Cs2Be2O(P2O7) (space group C2/m, #12) by r2SCAN+rVV10 -> unit cell volume 394.8 Å³, number of atoms in the cell 28
CaAg2SiSe4 (space group I222) by r²SCAN -> cell volume V (16 atoms) 391.8 Å³
TeAsI (space group P2_1/m, #11) by rev-vdW-DF2 -> unit cell volume 196.0 Å³, number of atoms in the cell 6
HfZrO4 (space group Pmmn) by PET-OMat-S (machine-learned potential) -> cell volume V 136.8 Å³, number of atoms in the cell 12
K2PtS2 (space group Immm, #71) by r²SCAN -> conventional cell volume 241.6 Å³, number of atoms in the cell 10
Rb4Y2CdHfO8 (space group Cmce, #64) by r2SCAN+rVV10 -> conventional cell volume 1032 Å³, number of atoms in the cell 64
ZrTi3Zn8 (space group P3m1, #156) by r²SCAN -> unit cell volume 182.8 Å³, number of atoms in the cell 12, volume per atom 15.23 Å³
Nb2VS3 (space group R32, #155) by PBEsol -> unit cell volume (hexagonal axes, 18 atoms) 260.2 Å³
Pd (space group Fm-3m) by PBE -> volume of the conventional unit cell 61.22 Å³, number of atoms in the cell 4
CoNiGe2 (space group Pmn2_1, #31) by MACE-MPA-0 (machine-learned potential) -> unit cell volume (Z = 2) 107.0 Å³
W3Ta (space group Pm-3n, #223) by r²SCAN -> volume of the conventional unit cell 133.9 Å³, number of formula units Z 2
K2CrTcO6 (space group Fm-3m) by r²SCAN -> unit-cell volume (40 atoms) 454.8 Å³
CuPtRhS4 (space group Imma, #74) by r²SCAN -> unit cell volume 483.6 Å³, number of atoms in the cell 28
TaTiZnSi (space group Fmmm, #69) by MACE-MPA-0 (machine-learned potential) -> volume of the unit cell 485.7 Å³, number of atoms in the cell 32, volume per atom 15.18 Å³
Cu2Ge3As2Te2 (space group Cmc21) by r2SCAN+rVV10 -> conventional cell volume 1714 Å³, number of atoms in the cell 72
Sc2InSe (space group P63/mmc) by PBEsol -> volume of the unit cell 174.5 Å³, number of atoms in the cell 8
TbPdAl5 (space group P4/mmm, #123) by PBEsol -> unit cell volume (7 atoms) 124.7 Å³
TaVB2 (space group Amm2) by r²SCAN -> unit-cell volume 81.36 Å³, number of atoms in the cell 8
CdSnO2 (space group P4mm, #99) by rev-vdW-DF2 -> unit cell volume 69.61 Å³, number of atoms in the cell 4
CdCl2-type nickel dioxide by LDA (remark: doubtful: it relaxed to a cell whose proportions differ from the given one's by over 8%) -> unit cell volume (hexagonal axes) 83.39 Å³, number of atoms in the cell 9
BaTa2O6 (barium metatantalate) (space group C2/m, #12) by PBEsol -> unit cell volume (18 atoms) 279.5 Å³, volume per atom 15.53 Å³
PtClBr3 (space group Cc, #9) by rVV10 -> unit cell volume (Z = 4) 537.7 Å³
PtInS4 (space group P3, #143) by r2SCAN+rVV10 -> unit-cell volume (Z = 12) 1625 Å³
TiRu3Al2 (space group Cmmm, #65) by PBEsol -> unit cell volume 161.9 Å³, number of formula units Z 2, volume per atom 13.49 Å³